DFT results

IrCu7 (Pmmm) by r2SCAN → unit-cell volume 95.12 Å³, number of formula units Z 1